Calculated properties

When KInHf2N4 [#166] is calculated with hybrid DFT (HSE06), the unit cell volume (hexagonal axes, 24 atoms) is 325.9 Å³.

We ran r²SCAN+U on Cs2NiFeO4 [#17] and found that its unit cell volume is 289.6 Å³ and its number of formula units Z is 2.

We ran DFT (PBEsol) on Al2InGa5As7Sb [Pm] and found that its unit cell volume is 389.3 Å³ and its number of formula units Z is 1.

When Ti2Zn2NiCuAl2 [#115] is calculated with DFT (r2SCAN), the unit cell volume (8 atoms) is 109.9 Å³ and the volume per atom is 13.74 Å³.

When Ba5ZrNb3O13 [#107] is calculated with DFT (r2SCAN), the unit cell volume (44 atoms) is 650.3 Å³.

When Ge-II is calculated with DFT (PBE), the unit cell volume is 77.04 Å³, the number of atoms in the cell is 4 and the volume per atom is 19.26 Å³.

We ran DFT (r2SCAN) on CdHg6S7 [#160] and found that its unit cell volume (hexagonal axes) is 1090 Å³ and its number of atoms in the cell is 42.

We ran DFT (PBEsol) on Ga4AsSb3 [Pmm2] and found that its unit cell volume (8 atoms) is 216.1 Å³.

When Ag8CuNi [#65] is calculated with DFT (r2SCAN), the unit cell volume (20 atoms) is 319.4 Å³ and the volume per atom is 15.97 Å³.

When CdZnO2 [#33] is calculated with r²SCAN+rVV10, the unit cell volume is 219.2 Å³ and the number of formula units Z is 4.

We ran DFT (r2SCAN) on BaCu3Pd4O12 [Im-3] and found that its unit cell volume (40 atoms) is 430.4 Å³.

When BSeCl [#62] is calculated with r²SCAN+rVV10, the unit cell volume (Z = 4) is 276.0 Å³ and the volume per atom is 23.00 Å³.